First-principles data

HfTiS4 (space group C2/m) was studied in r²SCAN + SOC (remark: The undoped crystal's own electrons and holes change the coefficient by 10 μV/K or more up to 10¹⁸ per cm³ at 600 K and up to 10¹⁹ at 900 K, and the second set's often at heavier doping and lower temperature too. Those values hang on the gap, and on giving electrons and holes the same relaxation time. r2SCAN usually makes a gap too narrow. HSE06 gives these bands a gap of 1.09 eV), where its ratio of electrical conductivity to relaxation time at 300 K without doping equals 0.00010 ×10¹⁸ per Ω m s, its ratio of electrical conductivity to relaxation time at 600 K without doping equals 0.067 ×10¹⁸ per Ω m s and its ratio of electrical conductivity to relaxation time at 900 K without doping equals 0.75 ×10¹⁸ per Ω m s. Pd2PtCu (space group Cmmm) was studied in DFT (r2SCAN), where its elastic tensor component C44 equals 96.0 GPa, its elastic tensor component C55 equals 45.7 GPa and its elastic tensor component C66 equals 92.3 GPa. delta-dinickel silicide (temp. 600 K) was studied in DFT (r2SCAN), where its 50% quantile of the κ_L-weighted phonon frequency distribution equals 83 cm⁻¹ and its 90% quantile of the κ_L-weighted phonon frequency distribution equals 199 cm⁻¹. Mn4AuC2As (space group P-6m2) was studied in DFT (r2SCAN), where its net magnetic moment μ equals 0.00 μ_B/atom. Within r²SCAN+U, ZnMnCr2F8 (space group C2/m) is found to have an effective valence band density of states (300 K) of 3.4e+21 cm⁻³, an energy offset ΔE to the next same-spin valence band of 0.01 eV and a depth of the opposite-spin valence-band top below the VBM of 1.90 eV. Within PET-MAD-S 1.6 (machine-learned potential), a neutral Au vacancy (site 1 of 3) in PdAu3 (space group Pmm2) (32-atom cell, Pd-rich growth conditions) is found to have a ΔE_f of 0.61 eV. C16H12Cl2HgN4O2 (space group P-1) was studied in r²SCAN+rVV10, where its magnitude of the Cl quadrupole coupling constant equals 37.4 MHz and its highest zero-field quadrupole resonance frequency of the Cl nuclei equals 18.9 MHz. RbZr2OTeSe (space group P4/mmm) was studied in r²SCAN+rVV10, where its incompressibility equals 48 GPa. F-43m BeTe(111)A on P63/mmc InSe(0001), fit 2 was studied in r²SCAN+rVV10, where its separation work equals 0.358 J m-2, its minimum atom–atom distance between film and substrate equals 2.50 Å and its interface dipole (ID) equals 0.520 eV. VCl3·6H2O (space group P21/c) was studied in r²SCAN+U+rVV10, where its E_hull equals 0.0 meV atom⁻¹ and its ρ equals 1.92 g/cm^3. Within DFT (r2SCAN), Hf2ZrN4 (space group Cmcm) is found to have a mean atoms-in-molecules (AIM) charge on Hf of 2.40 e, a mean atoms-in-molecules (AIM) charge on Zr of 2.35 e and a mean atoms-in-molecules (AIM) charge on N of -1.79 e. Within DFT (r2SCAN), the (31-2) surface of Ca2PdGa3 (space group Cm) is found to have a surface formation energy of 0.95 J m-2. a TaO2(100) [P4_2/mnm]/RuAs2(010) [Pnnm] stack was studied in r²SCAN+rVV10 (remark: this method failed a lab check: work of separation), where its separation work equals 0.60 J m-2. Within HISS, Cu2InAlS4 (space group I-42m) (uniaxially strained by -3% along [001]) (remark: without LO-TO splitting) is found to have a maximum zone-center phonon frequency (no LO-TO splitting) of 463 cm⁻¹. Within r²SCAN+rVV10, Ga2SbTe4Cl7 (space group P2_1/c) is found to have an occupied Cl 3p band center relative to the valence band maximum of -3.15 eV. Within r²SCAN+U+rVV10, Sr2CrCl6 (space group P2_1/c) is found to have a net magnetic moment μ of 0.44 μ_B/atom.